First-principles data

When Hg4ZnSe2Te3(11-20) surface (space group R3m) (8.9 Å film) is calculated with DFT-HSE06, the computed smallest direct gap is 1.445 eV.
When Al4P2AsSb (space group R3m) (+1.5% biaxial strain in the (0001) plane) is calculated with DFT-r2SCAN, the computed smallest direct gap is 1.055 eV.